Simulation summary

Ba3Fe2SnO9 in P-3m1 by r2SCAN+U => electronic DOS at the Fermi energy 0.18 per eV per atom
CsK2HgCl5 in Immm by r2SCAN+rVV10 shifted to the HSE06 gap => refractive index for 589 nm light polarised parallel to the a-axis 1.79, index of refraction for b-polarized light (589 nm) 1.72, index of refraction along c at a wavelength of 589 nm 1.74
Rb2Cd3In in Pmma by r2SCAN => density 5.01 g/cm^3, formation energy with respect to competing phases 32 meV per atom, cohesive energy Ec 1.29 eV per atom, Fermi-level density of states 0.41 per eV per atom
AuGaTe2 in I-42d by r2SCAN => cell length a 6.260 Å, length of lattice vector c 12.28 Å, density 7.206 g/cm^3, mean NN distance 2.675 Å, average nearest-neighbor distance around Te (CN = 4) 2.694 Å
BaAlGeF in P4/nmm, evaluated at temperature T = 600 K by r2SCAN => frequency ω at which the normalized cumulative κL of 100 nm grains reaches 50% 75 cm⁻¹, frequency ω at which the normalized cumulative κL of 100 nm grains reaches 90% 232 cm⁻¹
Ag8HfGe3Se4S8 in Cm by r2SCANh => magnetization M 0.00 Bohr magnetons per atom
LaY2In3Te6 in C2/m, holes by HSE06+SOC => peak τ-scaled power factor σS²/τ at 300 K 1.6 ×10¹⁰ W/(m K² s), peak τ-scaled power factor σS²/τ at 600 K 4.3 ×10¹⁰ W/(m K² s), peak τ-scaled power factor σS²/τ at 900 K 7.5 ×10¹⁰ W/(m K² s)
RuSbTe4 in P1 by r2SCAN+rVV10 => density 7.13 g/cm^3, formation energy with respect to competing phases 52 meV per atom, cohesive energy Ec 3.46 eV per atom, Fermi-level density of states 0.11 per eV per atom
ZrSSe/MoTe2 bilayer by r2SCAN+rVV10 (remark: unreliable, as it has next to no gap) => interlayer binding energy per unit area 15.9 meV/Å^2, vdW gap width 3.62 Å, interfacial dipole 0.208 eV
CsLiTcI6 in P312 by r2SCAN+rVV10 => effective mass of holes in the a–b plane 3.1 m₀
LiMgScBr6 in P-31c by r2SCAN+SOC => r2SCAN Eg w/ SOC 3.21 eV
YbCoIn5 in P4/mmm by r2SCAN => logarithmic volume derivative of the magnetic moment 4.14, bulk modulus (K) 64.5 GPa
Sr2Zn2SnSi in P-6m2 by r2SCAN => unscreened intraband plasma energy 1.80 eV, minimum unscreened plasma energy over polarizations 0.81 eV, energy of the lowest plasmon mode 11.63 eV, solar absorptivity of the opaque material 53 %, luminous transmittance of a 10 nm thick film 24 %, spectral width of the indefinite-permittivity range 0.00 eV
Ra2PdO3 in Immm, (001) surface by r2SCAN+rVV10 => surface IP 2.11 eV
Y3FeTe in P2_1/m by r2SCAN+rVV10 => density 5.69 g/cm^3
sinoite (Si2ON2), Co incorporated on the Si sublattice by r2SCAN with HSE06 band edges => luminescence band width at 300 K for capture of a hole by the defect with charge -2 0.64 eV
Li4CrW2SbO12 in P1 by r2SCAN+U => magnetization M 0.00 Bohr magnetons per atom
Mg4PdAg2In in R-3m by r2SCAN => imaginary part of the interband dielectric function at 3 eV 5.1, imaginary part of the interband dielectric function at 5 eV 2.5
LaSi3 in Pm-3m by HSE06 => N(E) within ~0.4 eV of EF 0.421 states/eV per atom
purple bronze TlMo6O17 by r2SCAN, with faces that a learned potential relaxed and DFT didn't => formation energy of a 5 nm nanoparticle from MLIP-relaxed slabs (no DFT relaxation) -1.986 eV per atom
P4/mbm V3B2(100) on Pnma NiSi(001) by r2SCAN+rVV10 => ideal work of separation (W_sep) 4.57 J/m^2, shortest nearest-neighbour distance across the interface 1.99 Å, contact potential difference -1.03 eV
KC3O5N4H in P-1 by diffusion Monte Carlo on cohesion (with LDA's fixed nodes) => diffusion Monte Carlo cohesive energy 4.38 eV per atom
MnInVF6 in C2 by r2SCAN+U => elastic shear modulus 10.5 GPa, E-modulus 28.6 GPa, Poisson ratio 0.36, density 3.66 g/cm^3, bulk modulus (K) 29.2 GPa, elastic anisotropy (universal index) 1.3
AgVF6 in C2/m, compare: structure by RPBE => Eg (RPBE) 1.46 eV